Calculated properties

Crystal	Symmetry	Functional	Stiffness coefficient c44 [GPa]	Stiffness coefficient c55 [GPa]	Stiffness coefficient c66 [GPa]
Y₈Si₁₁	Imm2	DFT (r2SCAN)	62.3	66.7	89.3